First-principles data

r2SCAN+U run on AgFe3O6 (P63/mcm, no. 193) finished: cell volume V = 264.2 Å³, number of atoms in the cell = 20
PET-OMAD-S (machine-learned potential) run on Sn2GeSi3N8 (Pm, no. 6) finished: cell volume = 176.3 Å³, number of formula units Z = 1
DFT-PBEsol run on HfPd2 (I4/mmm) finished: conventional cell volume (Z = 2) = 98.94 Å³
DFT-r2SCAN run on ordered GaSn0.75Ge0.25 (I-42m, no. 121) finished: unit cell volume = 351.5 Å³, number of atoms in the cell = 16
DFT-r2SCAN run on Mn5Sn (Cmmm) finished: unit cell volume (12 atoms) = 193.7 Å³
rVV10 run on La2SnI2 (P-3m1, no. 164) finished: unit cell volume = 203.4 Å³, number of formula units Z = 1, volume per atom = 40.68 Å³
PET-OMat-S (machine-learned potential) run on ordered Mg0.5Cd0.5SnO2 (Cmmm, no. 65) finished: unit cell volume (16 atoms) = 231.6 Å³
DFT-PBE run on sulvanite Cu3NbSe4 finished: unit cell volume (8 atoms) = 190.4 Å³